Computed values

We ran rVV10 on Rb₄SSe [R3̄m] and found that its unit cell volume (hexagonal axes, 18 atoms) is 733.4 Å³.
We ran r²SCAN+D3(BJ) on cadmium(II) oxide (CdO) [P6₃/mmc] and found that its volume of the unit cell (4 atoms) is 61.42 Å³ and its volume per atom is 15.35 Å³.
When BaPdIn₃ [Cmcm] is calculated with DFT-r2SCAN, the unit-cell volume (Z = 4) is 541.6 Å³ and the volume per atom is 27.08 Å³.
We ran r²SCAN+rVV10 on sodium tetrachlorogallate (NaGaCl₄) [I4̄2m] and found that its unit-cell volume is 310.4 Å³, its number of atoms in the cell is 12 and its volume per atom is 25.87 Å³.
When BaHgF2Cl2 [R-3m] is calculated with PET-OMAD-S+D3(BJ) (machine-learned potential), the unit-cell volume (hexagonal axes, 18 atoms) is 429.3 Å³.
When Sc2TcCo [Fm-3m] is calculated with r²SCAN+rVV10, the cell volume (Z = 4) is 259.0 Å³ and the volume per atom is 16.19 Å³.
When HfP₂Se₇ [C2] is calculated with r²SCAN+rVV10, the conventional cell volume (Z = 2) is 609.4 Å³.
We ran DFT (LDA) on Li₂MgHgN₂ [R3m] and found that its unit cell volume (hexagonal axes) is 202.8 Å³ and its number of formula units Z is 3.
When τ-MnAl [P4/mmm] is calculated with DFT (LDA), the cell volume V (Z = 1) is 24.55 Å³.
We ran r²SCAN+rVV10 on C17Fe5NiO16 [P-1] (remark: doubtful: the cell isn't fully relaxed) and found that its volume of the conventional unit cell (Z = 2) is 1098 Å³.
We ran DFT-PBE on wurtzite lithium fluoride and found that its unit-cell volume is 41.35 Å³ and its number of atoms in the cell is 4.
When Fe₂OF₃ [Amm2] is calculated with DFT-PBE (remark: doubtful: the cells may be in different spin or electronic states, so their differences needn't come from the stated change), the unit-cell volume (48 atoms) is 575.8 Å³.
When Zr₅TiN₆ [Pmmm] is calculated with DFT-PBEsol, the unit cell volume is 137.2 Å³ and the number of formula units Z is 1.
When SnSeS [Imma] is calculated with DFT-PBE, the volume of the conventional unit cell is 631.2 Å³ and the number of formula units Z is 8.
When V₃Mo₃Au₂ [R32] is calculated with DFT-PBEsol, the unit cell volume (hexagonal axes) is 354.3 Å³, the number of formula units Z is 3 and the volume per atom is 14.76 Å³.
We ran vdW-DF-cx on LaAuO3 [Pm-3m] and found that its cell volume (Z = 1) is 70.74 Å³.
We ran DFT-r2SCAN on La₈Se₁₁S [Pm] and found that its unit cell volume is 562.9 Å³ and its number of formula units Z is 1.
We ran MACE-MPA-0 (machine-learned potential) on tungsten monophosphide (WP) [Fm3̄m] and found that its cell volume V (Z = 4) is 121.3 Å³.
When dibarium titanate (Ba₂TiO₄) [P6₂22] is calculated with DFT-r2SCAN, the unit-cell volume is 415.0 Å³ and the number of atoms in the cell is 21.
We ran DFT-PBEsol on SrIn₂Ag₃ [P6/mmm] and found that its unit cell volume (Z = 1) is 136.3 Å³.
When Ta₅W₂C₇ [R3̄m] is calculated with DFT-PBE, the unit cell volume (hexagonal axes, 42 atoms) is 462.0 Å³.
When Mg₃CdO₄ [Pm3̄m] is calculated with DFT-PBEsol, the unit cell volume is 84.93 Å³, the number of atoms in the cell is 8 and the volume per atom is 10.62 Å³.
We ran rev-vdW-DF2 on Sn₂HfF₈ [C2/m] and found that its unit-cell volume is 374.7 Å³, its number of atoms in the cell is 22 and its volume per atom is 17.03 Å³.
When Ti₄InMgC₂ [P6̄m2] is calculated with DFT-PBEsol, the cell volume (8 atoms) is 119.4 Å³.
We ran HSE12s on NbCu₅ [Cmmm] and found that its conventional cell volume is 157.1 Å³ and its number of formula units Z is 2.
We ran DFT-r2SCAN on PbHgF₈ [C2/m] and found that its cell volume V (Z = 2) is 295.2 Å³ and its volume per atom is 14.76 Å³.
We ran DFT-r2SCAN on K2NbS3 [C2/m] and found that its conventional cell volume (Z = 4) is 652.1 Å³ and its volume per atom is 27.17 Å³.
When Rb2NiP2 [Cmcm] is calculated with DFT-r2SCAN, the unit cell volume is 555.6 Å³ and the number of atoms in the cell is 20.
When HfNbN [P4/nmm] is calculated with DFT-PBEsol, the unit cell volume (6 atoms) is 82.74 Å³ and the volume per atom is 13.79 Å³.
When TlSrTeBr [R3m] is calculated with r²SCAN+rVV10, the unit cell volume (hexagonal axes) is 444.4 Å³ and the number of formula units Z is 3.
We ran r²SCAN+D3(BJ) on CIN [R3m] and found that its volume of the unit cell (hexagonal axes) is 230.9 Å³, its number of atoms in the cell is 9 and its volume per atom is 25.66 Å³.
When Mg3Pt4Cu [P4/mmm] is calculated with DFT-r2SCAN, the cell volume is 119.1 Å³ and the number of formula units Z is 1.